Calculated properties

- AgFe2SbTe4 (Ama2): PBEsol (remark: not the ground state) cell volume V (Z = 4) 921.7 Å³, volume per atom 28.80 Å³
- Ga2PAs (No. 160): PET-OMAD-S (machine-learned potential) cell volume V (hexagonal axes) 512.8 Å³, number of formula units Z 6, volume per atom 21.37 Å³
- LiVSe2 (No. 194): r2SCAN unit cell volume (8 atoms) 143.0 Å³
- SrGa12O19 (P63/mmc): r2SCAN volume of the conventional unit cell (Z = 2) 663.0 Å³
- ScTaTiFe3 (No. 139): r2SCAN volume of the unit cell 332.4 Å³, number of formula units Z 4, volume per atom 13.85 Å³
- Fe2NiSi6 (No. 65): PBE unit cell volume (Z = 2) 229.9 Å³
- manganese selenite (No. 62): r2SCAN+U unit cell volume (20 atoms) 248.4 Å³
- YSc4InN6 (No. 6): HSE06 cell volume 144.5 Å³, number of formula units Z 1